Calculated properties

At the r2SCAN meta-GGA level, intermetallic YbMo₂Al₄ in I4/mmm, No. 139 shows a magnetic moment per formula unit of 0.00 μB. According to r2SCAN+U, copper scandium oxide (CuSc₃O₅) in C2/c, No. 15 has a magnetic moment per formula unit of 0.00 μB. At the r2SCAN meta-GGA level, enargite-type Cu₃PSe₄ shows a magnetic moment per formula unit of 0.00 μB. According to r2SCAN meta-GGA, barium samarium molybdenum oxide (BaSm₂Mo₄O₁₆) in C2/c, No. 15 (remark: 4f moments left out) has a magnetic moment per formula unit of 0.00 μB. According to r2SCAN+rVV10, O5 Pb1 Se2 in C2/c, No. 15 has a magnetic moment per formula unit of 0.00 μB. According to r2SCAN meta-GGA, thallium beryllium fluoride (Tl₂BeF₄) in P-3m1, No. 164 has a magnetic moment per formula unit of 0.00 μB. At the r2SCAN+rVV10 level, barium palladium sulfide (BaPd₂S₄) in P2₁/m, No. 11 shows a magnetic moment per formula unit of 0.00 μB. At the r2SCAN+rVV10 level, Al1 C3 N5 in Pmmn, No. 59 shows a magnetic moment per formula unit of 0.00 μB. According to r2SCAN meta-GGA, strontium copper rhodium oxide (Sr₃CuRhO₆) in C2/c, No. 15 has a magnetic moment per formula unit of 0.00 μB. According to r2SCAN meta-GGA, rubidium aluminum titanium oxide (RbAlTiO₄) in Cm, No. 8 has a magnetic moment per formula unit of 0.00 μB. At the r2SCAN meta-GGA level, zinc neptunium oxide (ZnNpO₄) in Cmmm, No. 65 shows a magnetic moment per formula unit of 0.00 μB. At the r2SCAN+rVV10 level, F6 Na1 Sb1 in Fm-3m, No. 225 shows a magnetic moment per formula unit of 0.00 μB. According to r2SCAN meta-GGA, Sr2TeCl2 in P-3m1 has a magnetic moment per formula unit of 0.00 μB. According to r2SCAN meta-GGA, intermetallic Co₂Pd₃ in R-3m, No. 166 has a magnetic moment per formula unit of 4.79 μB. According to r2SCAN meta-GGA, yttrium boride (Y₆B) in R-3, No. 148 has a magnetic moment per formula unit of 0.00 μB. At the r2SCAN meta-GGA level, tantalum tin oxide (Ta₇SnO) in I-4m2, No. 119 shows a magnetic moment per formula unit of 0.00 μB. At the r2SCAN meta-GGA level, intermetallic Sc₂MgCu₂ in Cmmm, No. 65 shows a magnetic moment per formula unit of 0.00 μB. At the r2SCAN meta-GGA level, bismuth ruthenium sulfide (BiRuS) in P2₁/c, No. 14 shows a magnetic moment per formula unit of 0.00 μB. At the r2SCAN meta-GGA level, palladium indium silicide (Pd₃InSi₄) in Imm2, No. 44 shows a magnetic moment per formula unit of 0.00 μB. At the DFT (PBEsol) level, Ag2 Ge1 Mn1 S4 in I-4, No. 82 shows a magnetic moment per formula unit of 0.00 μB. According to r2SCAN meta-GGA, Li1 O8 S2 Y1 in I-4, No. 82 has a magnetic moment per formula unit of 0.00 μB. According to r2SCAN meta-GGA, NaAgO2 in Cmcm has a magnetic moment per formula unit of 0.00 μB. At the r2SCAN meta-GGA level, rubidium platinum hydride (Rb₃PtH₅) in P4/mbm, No. 127 shows a magnetic moment per formula unit of 0.00 μB. At the HSE06 hybrid DFT level, Ca2 O7 Ru1 Sb1 in Imma, No. 74 shows a magnetic moment per formula unit of 0.00 μB.